Simulation summary

compound & symmetry & method & result \\
\hline
BaLaPt$_{2}$ & R-3m & DFT (r2SCAN) & unscreened plasma frequency 4.32 eV; rms Fermi velocity ⟨v_F²⟩^(1/2) 6.56 ×10⁵ m/s; product of electrical resistivity ρ and carrier mean free path λ 17.7 ×10⁻¹⁶ Ω m²; ω$_{p}$,min 4.26 eV; largest principal plasma frequency 4.35 eV; resistivity–mean free path product along the best axis 17.7 ×10⁻¹⁶ Ω m² \\
ZrCo$_{6}$Ga$_{5}$ & Cmmm & DFT (r2SCAN) & unscreened plasma frequency 3.65 eV; rms Fermi velocity ⟨v_F²⟩^(1/2) 4.64 ×10⁵ m/s; product of electrical resistivity ρ and carrier mean free path λ 17.8 ×10⁻¹⁶ Ω m²; ω$_{p}$,min 2.00 eV; largest principal plasma frequency 4.46 eV; resistivity–mean free path product along the best axis 12.1 ×10⁻¹⁶ Ω m² \\
ZrPd$_{9}$Al$_{2}$ & P4/mmm & DFT (r2SCAN) & unscreened plasma frequency 3.64 eV; rms Fermi velocity ⟨v_F²⟩^(1/2) 3.84 ×10⁵ m/s; product of electrical resistivity ρ and carrier mean free path λ 16.8 ×10⁻¹⁶ Ω m²; ω$_{p}$,min 2.94 eV; largest principal plasma frequency 3.94 eV; resistivity–mean free path product along the best axis 15.6 ×10⁻¹⁶ Ω m² \\
PrPdSn & Pnma & DFT (r2SCAN) & unscreened plasma frequency 3.20 eV; rms Fermi velocity ⟨v_F²⟩^(1/2) 3.74 ×10⁵ m/s; product of electrical resistivity ρ and carrier mean free path λ 19.6 ×10⁻¹⁶ Ω m²; ω$_{p}$,min 2.83 eV; largest principal plasma frequency 3.73 eV; resistivity–mean free path product along the best axis 13.3 ×10⁻¹⁶ Ω m² \\
K$_{3}$CeTa$_{2}$O$_{9}$ & P-3m1 & DFT (r2SCAN) & unscreened plasma frequency 1.43 eV; rms Fermi velocity ⟨v_F²⟩^(1/2) 1.74 ×10⁵ m/s; product of electrical resistivity ρ and carrier mean free path λ 44.6 ×10⁻¹⁶ Ω m²; ω$_{p}$,min 1.28 eV; largest principal plasma frequency 1.50 eV; resistivity–mean free path product along the best axis 41.0 ×10⁻¹⁶ Ω m² \\
La$_{6}$P$_{2}$Se$_{3}$S & C2/m & r2SCAN+rVV10 & unscreened plasma frequency 3.69 eV; rms Fermi velocity ⟨v_F²⟩^(1/2) 5.84 ×10⁵ m/s; product of electrical resistivity ρ and carrier mean free path λ 22.1 ×10⁻¹⁶ Ω m²; ω$_{p}$,min 3.33 eV; largest principal plasma frequency 3.87 eV; resistivity–mean free path product along the best axis 20.4 ×10⁻¹⁶ Ω m² \\
SrAgZnSi2 & I-4m2 & DFT (r2SCAN) & unscreened plasma frequency 4.73 eV; rms Fermi velocity ⟨v_F²⟩^(1/2) 8.70 ×10⁵ m/s; product of electrical resistivity ρ and carrier mean free path λ 19.6 ×10⁻¹⁶ Ω m²; ω$_{p}$,min 4.33 eV; largest principal plasma frequency 4.92 eV; resistivity–mean free path product along the best axis 18.9 ×10⁻¹⁶ Ω m² \\
Zr$_{3}$RuB$_{7}$ & Cmcm & DFT (r2SCAN) & unscreened plasma frequency 3.45 eV; rms Fermi velocity ⟨v_F²⟩^(1/2) 3.85 ×10⁵ m/s; product of electrical resistivity ρ and carrier mean free path λ 17.1 ×10⁻¹⁶ Ω m²; ω$_{p}$,min 3.17 eV; largest principal plasma frequency 3.63 eV; resistivity–mean free path product along the best axis 15.4 ×10⁻¹⁶ Ω m² \\
Ba$_{4}$IrSe & C2/m & r2SCAN+rVV10 & unscreened plasma frequency 1.67 eV; rms Fermi velocity ⟨v_F²⟩^(1/2) 3.19 ×10⁵ m/s; product of electrical resistivity ρ and carrier mean free path λ 58.6 ×10⁻¹⁶ Ω m²; ω$_{p}$,min 1.17 eV; largest principal plasma frequency 1.91 eV; resistivity–mean free path product along the best axis 45.2 ×10⁻¹⁶ Ω m² \\
LaMgIr$_{2}$Ge$_{2}$ & P-3m1 & DFT (r2SCAN) & unscreened plasma frequency 5.12 eV; rms Fermi velocity ⟨v_F²⟩^(1/2) 5.57 ×10⁵ m/s; product of electrical resistivity ρ and carrier mean free path λ 11.7 ×10⁻¹⁶ Ω m²; ω$_{p}$,min 2.80 eV; largest principal plasma frequency 5.95 eV; resistivity–mean free path product along the best axis 9.18 ×10⁻¹⁶ Ω m² \\
LaCu$_{2}$Al$_{10}$ & Fmmm & DFT (r2SCAN) & unscreened plasma frequency 5.99 eV; rms Fermi velocity ⟨v_F²⟩^(1/2) 7.76 ×10⁵ m/s; product of electrical resistivity ρ and carrier mean free path λ 11.6 ×10⁻¹⁶ Ω m²; ω$_{p}$,min 4.63 eV; largest principal plasma frequency 7.13 eV; resistivity–mean free path product along the best axis 8.64 ×10⁻¹⁶ Ω m² \\
VFeRuSi & F-43m & DFT (r2SCAN) & unscreened plasma frequency 2.70 eV; rms Fermi velocity ⟨v_F²⟩^(1/2) 2.56 ×10⁵ m/s; product of electrical resistivity ρ and carrier mean free path λ 18.8 ×10⁻¹⁶ Ω m² \\
Ba$_{8}$PtO$_{2}$ & C2/m & r2SCAN+rVV10 & unscreened plasma frequency 1.46 eV; rms Fermi velocity ⟨v_F²⟩^(1/2) 2.58 ×10⁵ m/s; product of electrical resistivity ρ and carrier mean free path λ 64.1 ×10⁻¹⁶ Ω m²; ω$_{p}$,min 1.25 eV; largest principal plasma frequency 1.78 eV; resistivity–mean free path product along the best axis 45.6 ×10⁻¹⁶ Ω m² \\
Ag$_{2}$Al & Pnma & DFT (r2SCAN) & unscreened plasma frequency 7.61 eV; rms Fermi velocity ⟨v_F²⟩^(1/2) 12.1 ×10⁵ m/s; product of electrical resistivity ρ and carrier mean free path λ 10.6 ×10⁻¹⁶ Ω m²; ω$_{p}$,min 7.43 eV; largest principal plasma frequency 7.74 eV; resistivity–mean free path product along the best axis 10.2 ×10⁻¹⁶ Ω m² \\
LiCoGe & P4/nmm & DFT (r2SCAN) & unscreened plasma frequency 3.24 eV; rms Fermi velocity ⟨v_F²⟩^(1/2) 4.61 ×10⁵ m/s; product of electrical resistivity ρ and carrier mean free path λ 22.8 ×10⁻¹⁶ Ω m²; ω$_{p}$,min 2.05 eV; largest principal plasma frequency 3.70 eV; resistivity–mean free path product along the best axis 18.2 ×10⁻¹⁶ Ω m² \\
Ti$_{4}$SnC$_{2}$S & P-6m2 & DFT (r2SCAN) & unscreened plasma frequency 3.17 eV; rms Fermi velocity ⟨v_F²⟩^(1/2) 3.41 ×10⁵ m/s; product of electrical resistivity ρ and carrier mean free path λ 18.5 ×10⁻¹⁶ Ω m²; ω$_{p}$,min 2.46 eV; largest principal plasma frequency 3.47 eV; resistivity–mean free path product along the best axis 15.4 ×10⁻¹⁶ Ω m² \\
Ca$_{3}$CuIn$_{3}$Si$_{2}$ & P-62m & DFT (r2SCAN) & unscreened plasma frequency 3.03 eV; rms Fermi velocity ⟨v_F²⟩^(1/2) 6.52 ×10⁵ m/s; product of electrical resistivity ρ and carrier mean free path λ 36.0 ×10⁻¹⁶ Ω m²; ω$_{p}$,min 2.94 eV; largest principal plasma frequency 3.20 eV; resistivity–mean free path product along the best axis 30.0 ×10⁻¹⁶ Ω m² \\
Tc$_{3}$Ru & P6$_{3}$/mmc & DFT (r2SCAN) & unscreened plasma frequency 7.34 eV; rms Fermi velocity ⟨v_F²⟩^(1/2) 5.86 ×10⁵ m/s; product of electrical resistivity ρ and carrier mean free path λ 5.68 ×10⁻¹⁶ Ω m²; ω$_{p}$,min 6.56 eV; largest principal plasma frequency 8.70 eV; resistivity–mean free path product along the best axis 4.10 ×10⁻¹⁶ Ω m² \\
YbCuAs$_{2}$ & P4/nmm & DFT (r2SCAN) & unscreened plasma frequency 3.10 eV; rms Fermi velocity ⟨v_F²⟩^(1/2) 2.93 ×10⁵ m/s; product of electrical resistivity ρ and carrier mean free path λ 16.8 ×10⁻¹⁶ Ω m²; ω$_{p}$,min 2.01 eV; largest principal plasma frequency 3.52 eV; resistivity–mean free path product along the best axis 13.5 ×10⁻¹⁶ Ω m² \\
HfCr$_{3}$Pt$_{12}$ & P4/mmm & DFT (r2SCAN) & unscreened plasma frequency 3.92 eV; rms Fermi velocity ⟨v_F²⟩^(1/2) 2.76 ×10⁵ m/s; product of electrical resistivity ρ and carrier mean free path λ 10.6 ×10⁻¹⁶ Ω m²; ω$_{p}$,min 3.12 eV; largest principal plasma frequency 4.26 eV; resistivity–mean free path product along the best axis 9.07 ×10⁻¹⁶ Ω m² \\
Sr2Pd3AuBi4 & P-4m2 & r2SCAN+rVV10 & unscreened plasma frequency 3.96 eV; rms Fermi velocity ⟨v_F²⟩^(1/2) 6.16 ×10⁵ m/s; product of electrical resistivity ρ and carrier mean free path λ 20.2 ×10⁻¹⁶ Ω m²; ω$_{p}$,min 3.04 eV; largest principal plasma frequency 4.35 eV; resistivity–mean free path product along the best axis 17.1 ×10⁻¹⁶ Ω m² \\
Sc$_{3}$MgRu$_{4}$ & R-3m & DFT (r2SCAN) & unscreened plasma frequency 4.28 eV; rms Fermi velocity ⟨v_F²⟩^(1/2) 3.55 ×10⁵ m/s; product of electrical resistivity ρ and carrier mean free path λ 10.9 ×10⁻¹⁶ Ω m²; ω$_{p}$,min 4.10 eV; largest principal plasma frequency 4.37 eV; resistivity–mean free path product along the best axis 10.6 ×10⁻¹⁶ Ω m² \\
Sc$_{5}$MgAl$_{4}$ & P4/mmm & DFT (r2SCAN) & unscreened plasma frequency 3.02 eV; rms Fermi velocity ⟨v_F²⟩^(1/2) 3.77 ×10⁵ m/s; product of electrical resistivity ρ and carrier mean free path λ 21.7 ×10⁻¹⁶ Ω m²; ω$_{p}$,min 2.29 eV; largest principal plasma frequency 3.32 eV; resistivity–mean free path product along the best axis 17.4 ×10⁻¹⁶ Ω m² \\
LaPd$_{5}$ & Cmmm & DFT (r2SCAN) & unscreened plasma frequency 3.76 eV; rms Fermi velocity ⟨v_F²⟩^(1/2) 5.11 ×10⁵ m/s; product of electrical resistivity ρ and carrier mean free path λ 19.4 ×10⁻¹⁶ Ω m²; ω$_{p}$,min 3.63 eV; largest principal plasma frequency 3.92 eV; resistivity–mean free path product along the best axis 17.7 ×10⁻¹⁶ Ω m² \\